According to PET-MAD-S 1.6 (machine-learned potential), the neutral point defect V_Ag (site 2 of 2) in Ag2SnSb (space group #11) (32-atom supercell, referenced to the pure elements) has a formation energy of 0.2 eV.